K₃LiZr₃S₈ (R-3m) | r2SCAN | electron mass (in the ab plane) 0.67 m_e | electron mass (along c) 2.2 m_e
melt-quenched amorphous 58.7In₂O₃·41.3MgO | r2SCAN+rVV10 (remark: a learned potential made the glass; this method failed its lab check; its conductivities tend to be low) | Allen-Feldman thermal conductivity (600 K) 0.917 W/(m K)
CsK₄CuO₂Se (P4/mmm), uniaxial [001] strain of -0.75% | HISS | computed band gap 3.1 eV
Mg₄CoNi₂C₅(1 0 -1) surface (P-1) | r2SCAN+rVV10 | surface energy 1.0 J/m²
Ta2NbRh (Fm-3m) | r2SCAN | density 13.92 g/cm³ | energy above competing phases 56 meV/atom | cohesive energy 7.24 eV/atom | states at Fermi level 0.49 per eV per atom
RbNa₂AuO₂ (Pnnm) | r2SCAN | bulk over shear modulus 1.82 | longitudinal sound speed 3.37 km/s | transverse sound speed 1.90 km/s | mean sound speed 2.11 km/s | Debye temperature 237 K | minimum lattice thermal conductivity 0.56 W/(m K)
La₃NbO₇ (Cmcm), +2.4% [010] uniaxial strain, lateral dimensions fixed | MACE-MPA-0 (machine-learned potential) | energy relative to the unstrained cell 4.268 meV/atom | uniaxial stress, positive in tension 3.680 GPa
Ca₂GaSi₃ (Fmmm) | r2SCAN | nearest neighbours (Si–Si) 2.32 Å | nearest neighbours (Ga–Si) 2.37 Å | nearest neighbours (Ca–Si) 3.17 Å | nearest neighbours (Ca–Ga) 3.20 Å
CsAu2In3 (R-3m) | r2SCAN | density 7.83 g/cm³ | energy above competing phases 38 meV/atom | cohesive energy 2.76 eV/atom | states at Fermi level 0.26 per eV per atom
CaLaPdAg (F-43m) | r2SCAN | density of states within about 0.2 eV of the Fermi level 0.629 states/eV per atom | mean Fermi velocity 5.429 10⁵ m/s | Drude plasma energy (mean over directions) 4.588 eV | resistivity times mean free path, ρλ (mean over directions) 13.17 10⁻¹⁶ Ω m²
CdBeS₂ (I-42d), substitutional vanadium impurity at the Cd site | r2SCAN with HSE06 band edges | unpaired electrons (charge +2) 1 | unpaired electrons (charge +1) 2 | unpaired electrons (charge 0) 3 | unpaired electrons (charge -1) 4
Na₅Eu₄Si₄O₁₆F (I-4) | r2SCAN | nearest neighbours (Si–O) 1.62 Å | nearest neighbours (Eu–O) 2.32 Å | nearest neighbours (Na–O) 2.37 Å | nearest neighbours (Eu–F) 2.56 Å
B₃AsO₆ (C2) | r2SCAN | refractive indices for light polarised (along b) 1.646 | refractive indices for light polarised (at θ = 48° from z and φ = 0° from x) 1.713 | refractive indices for light polarised (at θ = 42° from z and φ = 180° from x) 1.878
Ca3La2Pd2 (C2/m) | r2SCAN | mean Bader charge (Ca) 1.16 e | mean Bader charge (La) 0.46 e | mean Bader charge (Pd) -2.21 e
LaYO₂Se (P2₁/m) | HSE06 | computed least direct gap 3.76 eV | computed band gap with spin-orbit coupling 3.38 eV
Mg2CdZnSe4 (Cm) | HSE06 | computed band gap 2.6 eV